Computed values

compound  space group  functional  remark  result
NaCuP2O7  Cc  DFT (r2SCAN)  -  volume of the unit cell 589.6 Å³; number of formula units Z 4; volume per atom 13.40 Å³
PrBi3Se6  P21/m  r2SCAN+rVV10  -  volume of the unit cell (20 atoms) 580.4 Å³; volume per atom 29.02 Å³
Ga4PAsSb2  Pmm2  DFT (LDA)  -  volume of the unit cell 193.8 Å³; number of formula units Z 1
Cr2CN  Pmma  DFT (r2SCAN)  -  volume of the unit cell (8 atoms) 65.42 Å³
InAl  Pmmn  DFT-PBEsol  -  volume of the unit cell 85.65 Å³; number of atoms in the cell 4; volume per atom 21.41 Å³
AlMo  R-3m  EAM (force field)  doubtful: it relaxed to a cell whose proportions differ from the given one's by over 8%  volume of the unit cell (hexagonal axes, 6 atoms) 103.3 Å³
B6Sb5P  P31m  PET-OMat-S+D3(BJ) (machine-learned potential)  -  volume of the unit cell (Z = 1) 198.9 Å³
ReO3-type CaHfF6  -  vdW-DF-cx  -  volume of the unit cell (Z = 4) 620.6 Å³
Mg3GaN  Pm-3m  LAK  -  volume of the unit cell 77.43 Å³; number of atoms in the cell 5
Ga4SbAs3  I-42m  PET-OMat-S (machine-learned potential)  -  volume of the unit cell 404.6 Å³; number of atoms in the cell 16; volume per atom 25.29 Å³
PmP3O9  Cc  DFT (r2SCAN)  -  volume of the unit cell (52 atoms) 805.0 Å³
Ba2CuAuO4  C2/m  DFT-PBEsol  -  volume of the unit cell (Z = 2) 269.4 Å³